SrSn3Te4 (P4/mmm), electrons | HSE06 with spin–orbit coupling | Seebeck coefficient α for a doping density of 1e+18/cm³ at 600 K: -267 μV/K | Seebeck coefficient α for a doping density of 1e+19/cm³ at 600 K: -216 μV/K | Seebeck coefficient α for a doping density of 1e+20/cm³ at 600 K: -132 μV/K
LaInPO (R-3m), holes | r2SCAN with spin–orbit coupling | Seebeck coefficient α for a doping density of 1e+18/cm³ at 600 K: 677 μV/K | Seebeck coefficient α for a doping density of 1e+19/cm³ at 600 K: 479 μV/K | Seebeck coefficient α for a doping density of 1e+20/cm³ at 600 K: 282 μV/K | Seebeck coefficient α for a doping density of 1e+21/cm³ at 600 K: 104 μV/K
ScTaS4 (P2/m), holes | HSE06 with spin–orbit coupling | Seebeck coefficient α for a doping density of 1e+18/cm³ at 600 K: 606 μV/K | Seebeck coefficient α for a doping density of 1e+19/cm³ at 600 K: 442 μV/K | Seebeck coefficient α for a doping density of 1e+20/cm³ at 600 K: 249 μV/K | Seebeck coefficient α for a doping density of 1e+21/cm³ at 600 K: 87 μV/K
RbMo3Se3 (P63/m), electrons | HSE06 with spin–orbit coupling | Seebeck coefficient α for a doping density of 1e+18/cm³ at 600 K: -3 μV/K | Seebeck coefficient α for a doping density of 1e+19/cm³ at 600 K: -4 μV/K | Seebeck coefficient α for a doping density of 1e+20/cm³ at 600 K: -6 μV/K | Seebeck coefficient α for a doping density of 1e+21/cm³ at 600 K: -35 μV/K